With WC, we obtain for GaAl$_{3}$O$_{6}$ (Cm) a cell volume V (20 atoms) of 196.8 Å³. Calculations on ScSeBr (Pmmn) with r2SCAN+D4 yield a unit cell volume of 162.4 Å³, a number of atoms in the cell of 6 and a volume per atom of 27.07 Å³. With GGA-PBEsol, we obtain for zinc-blende AlSb a unit-cell volume (8 atoms) of 234.7 Å³. Calculations on C$_{9}$H$_{11}$NO$_{3}$ (P1) with rVV10 yield a volume of the conventional unit cell (Z = 1) of 215.2 Å³. Calculations on SnSiS4 (P2) with PBE+D3(BJ) yield a volume of the unit cell (18 atoms) of 428.4 Å³. Calculations on ZnCN$_{2}$ (P6$_{3}$/mmc) with PET-OMat-S (machine-learned potential) yield a cell volume V of 88.25 Å³ and a number of formula units Z of 2. Calculations on AlInSb$_{2}$ (P3m1) with r²SCAN yield a cell volume V of 128.8 Å³ and a number of atoms in the cell of 4. Calculations on Ga5PAs2Sb2 (I-4m2) with rSCAN yield a cell volume of 491.9 Å³ and a number of formula units Z of 2.